tetragonal Fe3CaO4 (P4_2/mmc) by GGA-PBE -> D_calc 5.19 g cm⁻³, energy above the lowest-energy combination of other phases 106 meV atom⁻¹, energy of cohesion 5.12 eV/atom, electronic density of states at the Fermi level N(EF) 0.34 per eV per atom
monoclinic Na2CsBP2 (Cm) by r2SCAN+rVV10 -> D_calc 2.45 g cm⁻³, energy above the lowest-energy combination of other phases 62 meV atom⁻¹, energy of cohesion 3.21 eV/atom
tetragonal Be2NiCo (P4/mmm) by r2SCAN meta-GGA -> D_calc 6.58 g cm⁻³, energy above the lowest-energy combination of other phases 6 meV atom⁻¹, energy of cohesion 4.59 eV/atom, electronic density of states at the Fermi level N(EF) 0.42 per eV per atom
rhombohedral UCa7P2 (R-3m) by r2SCAN meta-GGA -> D_calc 2.64 g cm⁻³, energy above the lowest-energy combination of other phases 109 meV atom⁻¹, energy of cohesion 3.25 eV/atom, electronic density of states at the Fermi level N(EF) 0.56 per eV per atom
trigonal Ag2CaSrP2 (P-3m1) by r2SCAN+rVV10 -> D_calc 5.17 g cm⁻³, energy above the lowest-energy combination of other phases 14 meV atom⁻¹, energy of cohesion 3.80 eV/atom
hexagonal PbHgSr (P6_3mc) by r2SCAN meta-GGA -> D_calc 8.99 g cm⁻³, energy above the lowest-energy combination of other phases -42 meV atom⁻¹, energy of cohesion 2.28 eV/atom, electronic density of states at the Fermi level N(EF) 0.12 per eV per atom
triclinic CuSe2Br6 (P-1) by r2SCAN+rVV10 -> D_calc 4.43 g cm⁻³, energy above the lowest-energy combination of other phases 23 meV atom⁻¹, energy of cohesion 2.25 eV/atom
orthorhombic SnS (tin(II) sulfide) (Ama2) by vdW-DF3-opt2 -> D_calc 5.20 g cm⁻³, energy above the lowest-energy combination of other phases 13 meV atom⁻¹; vs measured: SnS (Pnma): density 5.08 g/cm³ (288 to 298 K)
rhombohedral ErLiS2 (R-3m) by rev-vdW-DF2 -> D_calc 5.01 g cm⁻³
monoclinic BiMn2Sr2As3 (Pm) by r2SCAN meta-GGA -> D_calc 5.95 g cm⁻³, energy above the lowest-energy combination of other phases 21 meV atom⁻¹, energy of cohesion 3.50 eV/atom
B20 manganese monosilicide by GGA-PBE -> D_calc 5.98 g cm⁻³, energy of cohesion 4.68 eV/atom, electronic density of states at the Fermi level N(EF) 0.55 per eV per atom; vs measured: density 5.9 g/cm³ (288 K)
orthorhombic BOF (boron oxyfluoride) (Pmc2_1) by r2SCAN+rVV10 -> D_calc 2.48 g cm⁻³, energy above the lowest-energy combination of other phases 36 meV atom⁻¹, energy of cohesion 6.08 eV/atom